DFT results

With r2SCAN meta-GGA, we obtain for Na2Sr3NpO6 [C2/m] a cohesive energy of 5.20 eV per atom, a D_calc of 5.71 g/cm3 and an E_form (SOC) of -2.789 eV per atom.
With r2SCAN meta-GGA, we obtain for PuAu2Zn [R-3m] a cohesive energy of 3.34 eV per atom, a D_calc of 14.04 g/cm3 and an E_form (SOC) of -0.446 eV per atom.